monoclinic KNa2CuF6 (space group P21/c); r2SCAN shifted to the HSE06 gap; refractive index for 589 nm light polarised at an angle of 3° to the a-axis 1.52; real part of the refractive index for E ∥ b at 589 nm 1.52; n (λ = 589 nm, E nearly ⊥ ab) 1.53
PbFCl-type LaOCl; r2SCAN shifted to the HSE06 gap; refractive index at 589 nm (E ⊥ c) 2.00; c-axis refractive index at 589 nm 1.97
monoclinic NaCuZn2Cl6 (space group C2/c); r2SCAN+rVV10 shifted to the HSE06 gap; real part of the refractive index for E ∥ b at 589 nm 1.76; refractive index for 589 nm light polarised at an angle of 33° to the a-axis 1.76; refractive index n for 589 nm light polarised at 53° to the c axis 1.78
PbSiSe3 (space group C2/m); r2SCAN+rVV10 shifted to the HSE06 gap; refractive index n for 589 nm light polarised at 14° to the c axis 2.86; refractive index for 589 nm light polarised at an angle of 18° to the a-axis 2.99; real part of the refractive index for E ∥ b at 589 nm 3.11
hexagonal LaCeH2Cl4 (space group P-6m2); r2SCAN+rVV10 shifted to the HSE06 gap; refractive index at 589 nm (E ⊥ c) 1.84; c-axis refractive index at 589 nm 1.73
orthorhombic EuB5O7F3 (space group Cmc21); r2SCAN shifted to the HSE06 gap; refractive index along the a axis at 589 nm 1.56; real part of the refractive index for E ∥ b at 589 nm 1.50; c-axis refractive index at 589 nm 1.55
monoclinic Tl2Mo7O22 (space group C2/c); r2SCAN shifted to the HSE06 gap; real part of the refractive index for E ∥ b at 589 nm 2.24; refractive index for 589 nm light polarised at an angle of 10° to the a-axis 2.25; n (λ = 589 nm, E nearly ⊥ ab) 2.34
Sn2Se3S (space group P-1); r2SCAN+rVV10 shifted to the HSE06 gap; refractive index n at 589 nm for polarisation normal to (100) 3.04; refractive index n for 589 nm light polarised at 22° to the c axis 3.23; refractive index at 589 nm in a direction 8° from the b axis 3.25
rhombohedral Cs3K2AgBi2 (space group R-3m); r2SCAN+rVV10 shifted to the HSE06 gap; refractive index at 589 nm (E ⊥ c) 3.49; c-axis refractive index at 589 nm 4.56
monoclinic SrCoO3 (space group C2/c); r2SCAN+U shifted to the HSE06 gap; refractive index for 589 nm light polarised at an angle of 19° to the a-axis 2.37; real part of the refractive index for E ∥ b at 589 nm 2.42; refractive index n for 589 nm light polarised at 11° to the c axis 2.76
X1-La2SiO5; r2SCAN shifted to the HSE06 gap; refractive index for 589 nm light polarised at an angle of 22° to the a-axis 1.87; real part of the refractive index for E ∥ b at 589 nm 1.87; refractive index n for 589 nm light polarised at 41° to the c axis 1.90 [measured: refractive index = 1.855 (at 589 nm, middle principal value)]
C22H28N2O4 (space group P-1); r2SCAN+rVV10 shifted to the HSE06 gap; refractive index n for 589 nm light polarised at 23° to the c axis 1.53; refractive index at 589 nm in a direction 24° from the b axis 1.89; refractive index for 589 nm light polarised at an angle of 34° to the a-axis 2.01
K2Ce2NpS6 (space group C2/m); r2SCAN+rVV10 shifted to the HSE06 gap; refractive index at 589 nm normal to the ab plane 1.97; refractive index along the a axis at 589 nm 2.58; real part of the refractive index for E ∥ b at 589 nm 2.58
triclinic AuPuI6 (space group P-1); r2SCAN+rVV10 shifted to the HSE06 gap; refractive index for 589 nm light polarised at an angle of 42° to the a-axis 2.28; n (λ = 589 nm, E nearly ⊥ ab) 3.11; refractive index at 589 nm in a direction 28° from the b axis 4.01
orthorhombic Na4CaCl6 (space group Cmcm); r2SCAN shifted to the HSE06 gap; refractive index along the a axis at 589 nm 1.66; real part of the refractive index for E ∥ b at 589 nm 1.64; c-axis refractive index at 589 nm 1.64
PbBeSi2O6 (space group C2/c); r2SCAN shifted to the HSE06 gap; refractive index for 589 nm light polarised at an angle of 9° to the a-axis 1.76; real part of the refractive index for E ∥ b at 589 nm 1.79; n (λ = 589 nm, E nearly ⊥ ab) 1.85